Compound; Symmetry; Theory; Result
InTlFr₂Br₆; Fm3̄m, no. 225; HSE06; "calculated least direct gap 3.08 eV; calculated band gap with spin-orbit coupling 2.21 eV; calculated least direct gap with spin-orbit coupling 2.99 eV"
VCs₄S₄; P4₂/nmc, no. 137; HSE06; calculated least direct gap 2.06 eV
Li₃WO₅H; Cc, no. 9; r2SCAN; calculated least direct gap 3.99 eV
C₁₃H₁₅F₅OZn; P1̄, no. 2; HSE06; "calculated least direct gap 5.50 eV; calculated band gap with spin-orbit coupling 5.45 eV"